{"formula": "Co3PdN", "sg": "Pm-3m", "xc": "DFT-r2SCAN", "unit cell volume [Å³]": 54.45, "number of atoms in the cell": 5, "volume per atom [Å³]": 10.89}